DFT results

Zr8GeSi7 [Pm] was studied in DFT (PBEsol), where its conventional cell volume (16 atoms) equals 278.6 Å³.